marcasite-type ruthenium diarsenide
functional: r²SCAN
conduction-band effective mass: 0.77 m₀

CaAg2Se2 (I4/mmm)
functional: PBEsol
remark: without LO-TO splitting
top zone-centre optical mode: 173 cm-1

AuRhIn2 (P4/mmm, tetragonal)
functional: PBEsol
atomic volume: 18 Å³/atom

Co4PtSi5 (P4/m, tetragonal)
functional: r²SCAN
remark: doubtful: it includes the strain energy of another functional's geometry
enthalpy of formation: -0.3 eV/atom

ordered Sr0.25Ca0.75O (Pm-3m, cubic)
functional: GW (G0W0 from r2SCAN)
calculated band gap Eg: 6.1 eV

Gd2MgRhO6 (P2_1/c, monoclinic)
functional: r²SCAN
electronic DOS at the Fermi energy: 0.12 per eV per atom

Fe4Al3 (I4/mmm, tetragonal), point defect V(Fe)^{0}, 4e (0, 0, 0.14), Fe-rich environment
functional: r²SCAN
formation energy before relaxation: 1.76 eV
change in net magnetisation: 2.1 Bohr magnetons

BaRhSnGe (P4/nmm, tetragonal)
functional: r²SCAN
atomic volume: 27 Å³/atom

CuPdRhS4 (Imma, orthorhombic)
functional: r²SCAN
zz component of the Cu electric-field-gradient tensor in its principal axis system: -0.58 ×10²¹ V/m²
η of the EFG at Cu: 0.30
magnitude of the Cu quadrupole coupling constant: 3.09 MHz
highest zero-field quadrupole resonance frequency of the Cu nuclei: 1.57 MHz
zz component of the Rh electric-field-gradient tensor in its principal axis system: -4.36 ×10²¹ V/m²
η of the EFG at Rh: 0.31

RbHCl (P2_1/c, monoclinic)
functional: r2SCAN+rVV10
calculated band gap Eg: 5.9 eV

BaMg2V2O8 (I4_1/acd, tetragonal)
functional: HSE06
ε∞: 3.49
RI: 1.87
n_max − n_min: 0.048
normal-incidence reflectivity from ε∞: 0.092
high-frequency polarizability α∞: 17.6 Å³ per formula unit

Y4SbPTe2 (P2/m, monoclinic)
functional: r2SCAN+rVV10
remark: metallic, and in good metals electrons carry most of the heat
Pugh ratio (K/G): 1.62
vl: 4.75 km/s
vt: 2.76 km/s
Debye velocity: 3.06 km/s
characteristic Debye temperature Θ: 302 K
glass limit of κ_lat: 0.63 W/(m·K)